Calculated properties

compound	space group	functional	elastic constant C11 [GPa]	elastic constant C12 [GPa]	elastic constant C13 [GPa]	elastic constant C33 [GPa]	elastic constant C44 [GPa]	elastic constant C66 [GPa]
MnPt5As	P4/mmm, tetragonal	r2SCAN meta-GGA	293	185	166	275	77.2	111